First-principles data

With r2SCAN, we obtain for SnCd₂GeP₄ (space group I4̄) a bulk modulus of 69 GPa.